Calculated properties

TPSS gives wurtzite AlAs a volume of the conventional unit cell of 92.99 Å³, a number of formula units Z of 2 and a volume per atom of 23.25 Å³. SevenNet-0 (machine-learned potential) predicts that Zr2NbSb in Ama2, orthorhombic has a conventional cell volume of 337.9 Å³ and a number of atoms in the cell of 16. GGA-PBEsol gives Fe5Ni in Cmmm, orthorhombic a unit cell volume of 130.0 Å³ and a number of formula units Z of 2. r²SCAN gives Rb2ZrTe3O12 in R-3m, rhombohedral a unit cell volume (hexagonal axes, Z = 3) of 823.0 Å³.